r2SCAN meta-GGA predicts that SrRu2Sb2 (I4/mmm) has a calculated density of 7.80 g/cm³, a crystal binding energy relative to isolated atoms of 4.40 eV/atom and a DOS at the Fermi level of 0.307 per eV per atom.

r2SCAN+rVV10 predicts that a TlBiTe2(10-11) slab (R-3m) (outermost layer a half-occupied layer of Tl, subsurface Te) has a surface energy γ of 0.43 J m-2.